Computed values

Crystal & Space group & Case & Theory & Remark & Result \\
\hline
marcasite-type RuAs2 & Pnnm & holes & HSE06+SOC & - & max. power factor/τ (Seebeck magnitude ≥ 100 μV/K, T = 300 K) 22 ×10¹⁰ W/(m K² s) \\
a-Se-Sb-P (40 at.% Sb and 9 at.% P, balance Se) & - & - & r2SCAN+rVV10 & a learned potential made the glass & harmonic specific heat at 500 K 0.267 J/(g K); harmonic specific heat at 600 K 0.269 J/(g K) \\
cubic SnSbF6 & Fm-3m, cubic & - & r²SCAN & - & unscreened Drude plasma energy 2.84 eV; position of the lowest plasmon resonance 1.58 eV; onset of interband transitions 2.32 eV; energy width of the transparent range above the plasmon 0.74 eV; solar absorptance of an opaque sample 62 %; visible light transmittance of a 10 nm film 92 % \\
rhombohedral Y5N & R-3m, rhombohedral & - & HSE06 & - & electronic density of states near the Fermi level (within about 0.2 eV) 0.827 states/eV per atom \\
triclinic Re2O4Cl5 & P1, triclinic & - & HSE06 & - & largest sphere-integrated Re moment magnitude 0.32 μB \\
rhombohedral NaCu(CO3)2 & R-3, rhombohedral & - & r²SCAN & - & electron effective mass m* 12.00 m_e \\
tetragonal SrAu2S2 & I41/amd, tetragonal & - & r2SCAN+rVV10 & - & volume per atom 23.7 Å³/atom \\
monoclinic potassium lanthanum tetraphosphate (KLaP4O12) & P21, monoclinic & - & r²SCAN & - & rms displacement u_rms of P along [100] at T = 298 K 0.085 Å; square root of the b-axis mean-square displacement of P at 298 K 0.084 Å; P c-axis RMS displacement at 298 K 0.087 Å; rms displacement u_rms of O along [100] at T = 298 K 0.116 Å; square root of the b-axis mean-square displacement of O at 298 K 0.116 Å; O c-axis RMS displacement at 298 K 0.124 Å \\
hexagonal Hf4SiC2P & P-6m2, hexagonal & - & PET-OMAD-S (machine-learned potential) & - & bulk modulus B 172 GPa \\
orthorhombic Zn(AsF6)F & Imma, orthorhombic & - & r²SCAN & - & Fröhlich α (electrons) 5.35; electron-polaron binding energy E_b 224 meV; electron effective mass including polaronic renormalisation 3.5 m_e; α_h 10.2; averaged LO-phonon energy E_LO 39 meV \\
FeAl4 & C2/c & - & r²SCAN & - & Fe 3d PDOS at E_F (states/eV/Fe atom) 0.68; Al 3p PDOS at E_F (states/eV/Al atom) 0.19 \\
rhombohedral GdCo12B6 & R-3m, rhombohedral & - & r²SCAN & - & V_zz at the Gd nucleus -2.96 ×10²¹ V/m²; (V_xx − V_yy)/V_zz at the Gd site 0.00; magnitude of C_Q(Gd) 91.0 MHz; position of the highest-frequency peak in the gadolinium NQR spectrum 45.5 MHz; V_zz at the B nucleus 0.71 ×10²¹ V/m²; (V_xx − V_yy)/V_zz at the B site 0.66 \\
monoclinic PdTiF8 & C2, monoclinic & - & r2SCAN+rVV10 & - & crystallographic density D_x 4.21 g/cc; signed distance to the hull of all other phases (positive above) 10 meV/atom; cohesive energy E_c 4.16 eV per atom \\
Ag3Au2Zn2 & R-3m & (10-17) surface & r²SCAN & - & WF 4.68 eV \\
rhombohedral copper chromium disulfide (CuCrS2) & R3m, rhombohedral & - & r²SCAN & - & G-modulus 47.4 GPa; modulus of elasticity 123 GPa; Poisson's ratio ν 0.30; crystallographic density D_x 4.57 g/cc; bulk modulus of elasticity 99.4 GPa; universal elastic anisotropy (A_U) 0.32 \\
Ir2NiGa & Fm-3m & - & r²SCAN & - & Im ε_inter at ħω = 0.5 eV 11; Im ε_inter at ħω = 0.75 eV 9.0; Im ε_inter at ħω = 1 eV 13; Im ε_inter at ħω = 1.25 eV 26; Im ε_inter at ħω = 1.5 eV 33; Im ε_inter at ħω = 2 eV 30 \\